Calculated properties

r²SCAN+rVV10 shifted to the HSE06 gap predicts that Tl3CeY2S6 [C2/m] has a refractive index at long wavelengths of 2.36, an electronic permittivity of 5.58, a refractive index at 589 nm of 2.46, a birefringence at long wavelengths of 0.046, a birefringence at 589 nm of 0.052 and an onset of direct absorption at 1 per μm of 2.79 eV. r2SCAN meta-GGA predicts that the (102) surface of Y4PtTe [Pnma] (remark: perhaps lowered by a distortion) has a surface energy of 0.77 J/m².